According to r2SCAN, tetragonal La2Au4ZnGa3 (P-4m2, No. 115) has a width of the energy range where the principal components of Re ε differ in sign of 0.00 eV and a mean ε2 over 800–2500 nm (interband only, no Drude term) of 36.
At the r2SCAN+rVV10 level, SbN2Te2 (C2/m) shows a width of the energy range where the principal components of Re ε differ in sign of 0.41 eV and a mean ε2 over 800–2500 nm (interband only, no Drude term) of 3.1.
At the r2SCAN level, tetragonal Ca2GaAl (P4/mmm, No. 123) shows a width of the energy range where the principal components of Re ε differ in sign of 0.00 eV and a mean ε2 over 800–2500 nm (interband only, no Drude term) of 11.
At the r2SCAN level, tetragonal LaPd2Si3 (I4/mmm, No. 139) shows a width of the energy range where the principal components of Re ε differ in sign of 0.00 eV and a mean ε2 over 800–2500 nm (interband only, no Drude term) of 31.
At the r2SCAN level, monoclinic NiCuGa (Cm, No. 8) shows a width of the energy range where the principal components of Re ε differ in sign of 0.00 eV and a mean ε2 over 800–2500 nm (interband only, no Drude term) of 19.
According to r2SCAN, orthorhombic AuHfN (Pmmn, No. 59) has a width of the energy range where the principal components of Re ε differ in sign of 0.34 eV and a mean ε2 over 800–2500 nm (interband only, no Drude term) of 20.
According to r2SCAN, ScPt4Al3 (R-3m) has a width of the energy range where the principal components of Re ε differ in sign of 0.00 eV and a mean ε2 over 800–2500 nm (interband only, no Drude term) of 41.
According to r2SCAN, tetragonal NiAu2Sn2 (I41/amd, No. 141) has a width of the energy range where the principal components of Re ε differ in sign of 0.00 eV and a mean ε2 over 800–2500 nm (interband only, no Drude term) of 47.
At the r2SCAN+rVV10 level, rhombohedral PdRhTe6 (R-3, No. 148) shows a width of the energy range where the principal components of Re ε differ in sign of 0.00 eV and a mean ε2 over 800–2500 nm (interband only, no Drude term) of 53.
At the r2SCAN level, Pd2CuZn3Ga3 (P-62m) shows a width of the energy range where the principal components of Re ε differ in sign of 0.00 eV and a mean ε2 over 800–2500 nm (interband only, no Drude term) of 50.
According to r2SCAN, hexagonal Sr7Au3 (P63mc, No. 186) has a width of the energy range where the principal components of Re ε differ in sign of 0.00 eV and a mean ε2 over 800–2500 nm (interband only, no Drude term) of 33.
At the r2SCAN level, tetragonal NbPd4Zn5 (P4/mmm, No. 123) shows a width of the energy range where the principal components of Re ε differ in sign of 0.00 eV and a mean ε2 over 800–2500 nm (interband only, no Drude term) of 43.
At the r2SCAN level, tetragonal BaCu4SnP2 (P4/mmm, No. 123) shows a width of the energy range where the principal components of Re ε differ in sign of 0.00 eV and a mean ε2 over 800–2500 nm (interband only, no Drude term) of 18.
At the r2SCAN level, tetragonal Ba2Au4In3Ge (P-4m2, No. 115) shows a width of the energy range where the principal components of Re ε differ in sign of 0.00 eV and a mean ε2 over 800–2500 nm (interband only, no Drude term) of 42.
According to r2SCAN, La3Pt2Zn9 (Immm) has a width of the energy range where the principal components of Re ε differ in sign of 0.00 eV and a mean ε2 over 800–2500 nm (interband only, no Drude term) of 52.
At the r2SCAN level, tetragonal Sr2Rh3PdGa4 (P-4m2, No. 115) shows a width of the energy range where the principal components of Re ε differ in sign of 0.00 eV and a mean ε2 over 800–2500 nm (interband only, no Drude term) of 45.
According to r2SCAN+rVV10, rhombohedral SnBiAs2 (R-3m, No. 166) has a width of the energy range where the principal components of Re ε differ in sign of 0.00 eV and a mean ε2 over 800–2500 nm (interband only, no Drude term) of 73.
At the r2SCAN level, hexagonal MgAg6Al (P-6m2, No. 187) shows a width of the energy range where the principal components of Re ε differ in sign of 0.00 eV and a mean ε2 over 800–2500 nm (interband only, no Drude term) of 38.
At the r2SCAN level, CaCoZnP (P4/nmm) shows a width of the energy range where the principal components of Re ε differ in sign of 0.02 eV and a mean ε2 over 800–2500 nm (interband only, no Drude term) of 36.
According to r2SCAN, tetragonal Sr2Pd4Sb3As (P-4m2, No. 115) has a width of the energy range where the principal components of Re ε differ in sign of 0.00 eV and a mean ε2 over 800–2500 nm (interband only, no Drude term) of 39.
At the r2SCAN level, tetragonal TaAu3 (P4/mmm, No. 123) shows a width of the energy range where the principal components of Re ε differ in sign of 0.00 eV and a mean ε2 over 800–2500 nm (interband only, no Drude term) of 36.
According to r2SCAN, monoclinic Ca2PdCu (P21/m, No. 11) has a width of the energy range where the principal components of Re ε differ in sign of 0.00 eV and a mean ε2 over 800–2500 nm (interband only, no Drude term) of 22.
According to r2SCAN, tetragonal LaRhPdSn2 (P4/nmm, No. 129) has a width of the energy range where the principal components of Re ε differ in sign of 0.00 eV and a mean ε2 over 800–2500 nm (interband only, no Drude term) of 30.
At the r2SCAN level, hexagonal Sc6TcTl2 (P-62m, No. 189) shows a width of the energy range where the principal components of Re ε differ in sign of 0.00 eV and a mean ε2 over 800–2500 nm (interband only, no Drude term) of 36.